{"formula": "Na₃Pt₄Ge₄", "sg": "I4̄3m", "xc": "r2SCAN meta-GGA", "λ_dip (reflectance) [nm]": 620, "reflectance at the local minimum of the reflection spectrum [%]": 42}